orthorhombic CsTlCu2Se2 (cesium thallium copper selenide) (space group Cmcm)
functional: r2SCAN+rVV10
energy above the ground-state hull: 60 meV per atom
E_coh per atom: 3.34 eV/atom
ρ_calc: 6.03 g/cc
E_form (SOC): -0.521 eV/atom

orthorhombic ZnHgSTe (space group I2_12_12_1), S_i^0 center, supercell of 32 atoms
functional: PBEsol
calculated width of the largest electronic gap close to EF: 0.446 eV
calculated energy of the lowest unoccupied state relative to the highest occupied state: 0.446 eV

L21 InHfRh2
functional: r²SCAN
cell volume per atom: 16.7 A^3/atom

orthorhombic intermetallic Ba4AlBi8 (space group Pmm2)
functional: r2SCAN+rVV10
Vzz at the Al nucleus: 0.77 ×10²¹ V/m²
η of the EFG at Al: 0.74
magnitude of the Al quadrupole coupling constant: 2.73 MHz
max. NQR freq. (Al): 0.754 MHz

orthorhombic intermetallic Mg5HfPt6 (space group Cmmm)
functional: r²SCAN
ρλ along the worst axis: 32.8 ×10⁻¹⁶ Ω m²

monoclinic Sr2InNbO6 (strontium indium niobium oxide) (space group P2_1/c), n-type conduction
functional: r2SCAN + SOC
Seebeck coefficient (1e+18 cm⁻³ doping, 600 K): -778 μV/K
Seebeck coefficient (1e+19 cm⁻³ doping, 600 K): -580 μV/K
Seebeck coefficient (1e+20 cm⁻³ doping, 600 K): -385 μV/K
Seebeck coefficient (1e+21 cm⁻³ doping, 600 K): -209 μV/K

Ba0.5Ca1.5CuO3 (space group Immm), substitutionally disordered alloy
functional: r²SCAN
mean nearest-neighbor Ba–O bond distance: 2.66 Å
mean nearest-neighbor Ca–O bond distance: 2.50 Å

tetragonal CoRuSi (cobalt ruthenium silicide) (space group P4/nmm)
functional: r²SCAN
second-order elastic constant C11: 294 GPa
second-order elastic constant C12: 224 GPa
second-order elastic constant C13: 169 GPa
second-order elastic constant C33: 328 GPa
second-order elastic constant C44: 105 GPa
second-order elastic constant C66: 143 GPa

orthorhombic Sr4FeOsO8 (strontium iron osmium oxide) (space group Cmmm)
functional: r2SCAN+U
net magnetization: 0.00 μ_B/atom

tetragonal Mg3MnO4 (magnesium manganese oxide) (space group I4/mmm), (1 0 0) facet, 8.5-Å-thick slab
functional: r²SCAN
remark: not the ground state
E_surf: 0.95 J m-2

LaRh2Ge (space group Cmcm)
functional: r²SCAN
CIELAB lightness L*: 77
CIELAB red-green coordinate a*: -1
b* value: 1
colour coordinate C* (CIELAB): 1

La2AlSi (space group Amm2), (010) surface, 9.0 Å film
functional: LDA
remark: doubtful: it includes the strain energy of another functional's geometry
E_surf: 1.23 J m-2

rhombohedral TiS2 (titanium sulfide) (space group R-3m), (0001) facet
functional: r2SCAN+D4
surface ionization potential: 6.06 eV

intermetallic CaPdAuGa2, (100)-cut slab, ~8 Å thick, indexed on the ordered crystal's axes, outermost Au replaced by Ag
functional: r²SCAN
calculated energy gap: 0.00 eV

tetragonal La2CoPt3As4 (lanthanum cobalt platinum arsenide) (space group P-4m2)
functional: r²SCAN
net magnetization: 0.15 μ_B/atom

monoclinic Ga2O3 (gallium oxide) (space group C2/m)
functional: a learned potential, quasi-harmonic to first order, on a structure that the potential relaxed and DFT didn't
average linear thermal expansion coefficient at room temperature (machine-learning potential): 4.7 ppm/K
mean linear thermal expansion coefficient from 300 to 1000 K predicted by a machine-learning potential: 6.1 ppm/K
average Grüneisen parameter at room temperature from a machine-learning potential: 0.91
αV KT (300 K, ML potential): 2.59 MPa/K
observed: Ga2O3 (α (corundum), R-3c): linear thermal expansion coefficient 11 10⁻⁶/K (powder, along c)

two-layer pseudowollastonite (CaSiO3) (space group C2/c), V_Ca center, Wyckoff position 4c at (0.25, 0.25, 0)
functional: HSE06
(0/-1) level relative to the valence band maximum: 1.16 eV
(0/-1) level's depth below the conduction band minimum: 5.38 eV
(-1/-2) level relative to the valence band maximum: 1.28 eV
(-1/-2) level's depth below the conduction band minimum: 5.26 eV

Ba7As4O (space group C2/m)
functional: r2SCAN+rVV10
calculated energy gap: 1.30 eV

monoclinic HgCu2SiTe2Se2 (space group C2), N_Se center
functional: HSE06
(0/-1) level relative to the valence band maximum: 0.02 eV
(0/-1) level's depth below the conduction band minimum: 0.81 eV

hexagonal Cs3Mn2H9 (cesium manganese hydride) (space group P6_3/mmc)
functional: HSE06
calculated energy gap: 2.34 eV

rhombohedral Sr2TeSe (space group R-3m)
functional: r2SCAN+rVV10
constant-volume specific heat capacity at 298 K: 0.255 J/(g K)

non-crystalline Al–O (40 at.% Al and 60 at.% O), Hf_Al center
functional: HSE06
remark: this method missed its lab check; a learned potential made the glass
standard deviation over sites of the vertical charge transition level above the VBM, charge 0 to +1: 0.49 eV
standard deviation over sites of the vertical charge transition level above the VBM, charge -1 to 0: 0.53 eV

monoclinic Ca2O2F2 (space group C2/m)
functional: r2SCAN + SOC
VB spin splitting: 0.00 meV
valence-band spin-splitting constant: 0.00 eV Å
spin splitting of the conduction band: 0.00 meV
conduction band spin splitting parameter αc: 0.00 eV Å

hexagonal intermetallic Y3CoIn3Sn2 (space group P-62m)
functional: r²SCAN
Fermi-level density of states g(EF) in the presence of SOC: 0.26 per eV per atom